{"formula": "tetragonal GaRh₃", "sg": "I4/mmm", "xc": "r²SCAN", "cell volume [Å³]": 109.9, "number of formula units Z": 2}
{"formula": "monoclinic AlBAs₂", "sg": "C2/m", "xc": "vdW-DF-C09", "cell volume (32 atoms) [Å³]": 569.6}